First-principles data

Calculations on trigonal Mg3Zn3S4Se2 [P3m1] with WC yield a cell volume (12 atoms) of 263.3 Å³ and a volume per atom of 21.94 Å³. With r²SCAN+rVV10, we obtain for C18H14MnN8O4 [P-1] a cell volume of 516.6 Å³, a number of formula units Z of 1 and a volume per atom of 11.48 Å³.